Computed values

Cs8As2Se in Immm, #71 by r2SCAN+rVV10 => energy above hull 3 meV/atom, cohesive energy 2.06 eV/atom, density 4.53 g/cm³
Li2Cr2SnO6 in Cmce by r2SCAN+U => energy above hull 106 meV/atom, density 4.67 g/cm³, formation energy with spin-orbit coupling -2.182 eV/atom